Within a learned potential, harmonic, on a structure that the potential relaxed and DFT didn't, LiAgBr₂ in P-4m2, no. 115 is found to have a ratio of the lowest phonon gap's upper edge to its lower (1 if there is no gap) by a learned potential of 1.79, a zero-point energy by a learned potential of 26.4 meV per atom and a vibrational entropy at 298 K by a learned potential of 176.4 J/(mol K).
Within PBEsol, AuPd₂In in P-3m1, no. 164 is found to have a lowest optical phonon at the zone centre (negative if imaginary) of 68.00 cm⁻¹, a mean linear thermal expansion coefficient at 300 K of 15.95 10⁻⁶/K, a thermal expansion coefficient across the c axis at 300 K of 24.33 10⁻⁶/K, a thermal expansion coefficient along the c axis at 300 K of -0.800 10⁻⁶/K, a mean Grüneisen parameter at 300 K of 2.696 and a heat capacity at constant pressure at 300 K of 101.84 J/(mol K).
chalcopyrite silver aluminum sulfide (AgAlS2) in I-42d, no. 122 was studied in PBEsol, where its lowest optical phonon at the zone centre (negative if imaginary) equals 34.83 cm⁻¹, its mean linear thermal expansion coefficient at 300 K equals 4.455 10⁻⁶/K, its mean Grüneisen parameter at 300 K equals 0.565, its heat capacity at constant pressure at 300 K equals 87.92 J/(mol K) and its entropy at 298.15 K equals 124.68 J/(mol K).
CaMg₂Bi₂ in P-3m1, no. 164 was studied in PET-OMAD-S (machine-learned potential), where its entropy at 298.15 K equals 202.45 J/(mol K).
Within r²SCAN+rVV10, harmonic, FrBHBr₃ in Pnma, no. 62 is found to have a ratio of the lowest phonon gap's upper edge to its lower (1 if there is no gap) by r2SCAN of 1.8, a zero-point energy by r2SCAN of 72.7 meV per atom and a vibrational entropy at 298 K by r2SCAN of 238.2 J/(mol K).
SrLaNi₄P₄ in Cmmm, no. 65 was studied in PBEsol, quasi-harmonic to first order, at constant pressure, with the electrons' part, if any, where its heat capacity at constant pressure at 300 K by PBEsol equals 239 J/(mol K).
ScZrN2 in P4/mmm was studied in PET-OMAD, quasi-harmonic to first order, at constant pressure (on a structure that the potential relaxed and DFT didn't), where its heat capacity at constant pressure at 300 K by a learned potential equals 76.4 J/(mol K).
Within r²SCAN, harmonic, CeTaC₂ in C2/m, no. 12 is found to have a ratio of the lowest phonon gap's upper edge to its lower (1 if there is no gap) by r2SCAN of 1.47, a zero-point energy by r2SCAN of 58.7 meV per atom and a vibrational entropy at 298 K by r2SCAN of 88.8 J/(mol K).